Calculated properties

PBEsol gives szomolnokite (FeSO4·H2O) (C2/c) a net magnetisation of 0.00 μB per formula unit. r²SCAN predicts that rhombohedral GeNi2Te (#160) (remark: the magnetic order is undecided) has a net magnetisation of 0.07 μB per formula unit. r²SCAN predicts that orthorhombic In4LiSr (#63) has a net magnetisation of 0.00 μB per formula unit. r²SCAN predicts that LaAlN2 (P21/c) has a net magnetisation of 0.00 μB per formula unit. r²SCAN gives tetragonal LuP2Ru2 (#139) a net magnetisation of 0.00 μB per formula unit. r²SCAN predicts that triclinic CrMoN4Sc2 (#1) has a net magnetisation of 0.00 μB per formula unit. r2SCAN+U gives TlCuF6 (R-3) a net magnetisation of 0.00 μB per formula unit. LDA predicts that rhombohedral Ca2NbO6Sc (#146) has a net magnetisation of 0.00 μB per formula unit. r2SCAN+U gives CsMnCl4 (P4/mbm) a net magnetisation of 0.00 μB per formula unit. r²SCAN predicts that alpha-PdBi2 (C2/m) has a net magnetisation of 0.00 μB per formula unit. r2SCAN+rVV10 gives rhombohedral BiI2KLi4 (#160) a net magnetisation of 0.00 μB per formula unit. r2SCAN+rVV10 gives Ga2AlAs3 (Pmn21) a net magnetisation of 0.00 μB per formula unit. LDA gives tetragonal Al5Mn2 (#127) a net magnetisation of 4.05 μB per formula unit. r²SCAN gives cubic HfN8Ti6Zr (#225) a net magnetisation of 0.00 μB per formula unit. r²SCAN gives MgCr2O4 (Fd-3m) a net magnetisation of 0.00 μB per formula unit. r²SCAN predicts that orthorhombic BaO4Y2 (#62) has a net magnetisation of 0.00 μB per formula unit.